DFT results

LaGa2AlS6 (C2/c) was studied in r2SCAN, where its CBM effective mass equals 0.98 m_0.
Within HSE06+D3, C5N4 (R3c, #161) (+6.75% shear deformation between [1-100] and [11-20]) (remark: doubtful) is found to have a CBM effective mass of 2.26 m_0.
BeCuGaTe3 (Cm, #8) was studied in PBEsol, where its CBM effective mass equals 0.18 m_0.
Cs4Na2SbP (P-6m2, #187) was studied in HSE06, where its CBM effective mass equals 0.19 m_0.
MgMnCu4Si2S8 (Pm, #6) was studied in r2SCAN (remark: doubtful), where its CBM effective mass equals 1.65 m_0.
Within r2SCAN, Cd2MgS2Te (P3m1, #156) is found to have a CBM effective mass of 0.17 m_0.
Within r2SCAN, MgSnP2O7 (P21/c, #14) is found to have a CBM effective mass of 2.70 m_0.
CF4 (C2/c, #15) was studied in r²SCAN+rVV10, where its CBM effective mass equals 0.66 m_0.
A sheet of CdBr2 (P63mc) (4 layers) was studied in r²SCAN+D4, where its CBM effective mass equals 0.31 m_0.
RbK2NaCl4 (Cmcm) was studied in r²SCAN+rVV10, where its CBM effective mass equals 0.46 m_0.
Nb3TeCl7 (P3m1, #156) was studied in LDA, where its CBM effective mass equals 1.79 m_0.
Within r2SCAN, CsNaSn2O3 (C2) is found to have a CBM effective mass of 0.71 m_0.
Within r²SCAN+U, SrLa2Fe2O7 (I4mm) is found to have a CBM effective mass of 18.00 m_0.
GaAlP2 (R3m, #160) was studied in r2SCAN, where its CBM effective mass equals 0.35 m_0.
Sr2FeGaO5 (Cmc21) was studied in r²SCAN+U, where its CBM effective mass equals 5.50 m_0.
Within PBEsol, Sc2Se3 (Fddd, #70) (remark: doubtful) is found to have a CBM effective mass of 0.36 m_0.
Within r2SCAN, Ba2TlSbO6 (R-3, #148) is found to have a CBM effective mass of 0.34 m_0.
Within r²SCAN+U, Rb2MoOF5 (I4mm, #107) is found to have a CBM effective mass of 13.00 m_0.
Within r²SCAN+U, RbFeMo2O8 (P-3m1) is found to have a CBM effective mass of 3.30 m_0.
SrCd2PbTeSe3 (Pm) was studied in vdW-DF3-opt1, where its CBM effective mass equals 0.30 m_0.
Within r2SCAN, Ge2SO3 (P21, #4) is found to have a CBM effective mass of 0.45 m_0.
Within PBEsol, Bi3SbS3 (P21/m, #11) (-2% equibiaxial strain in (100)) (remark: doubtful: the gap is so narrow that the bands may be inverted) is found to have a CBM effective mass of 0.23 m_0.
Na2Ba6Mn2Ta2O17 (P-3m1, #164) was studied in r²SCAN+U, where its CBM effective mass equals 5.30 m_0.
Cs2LiGaF6 (P-3m1, #164) was studied in r2SCAN, where its CBM effective mass equals 0.52 m_0.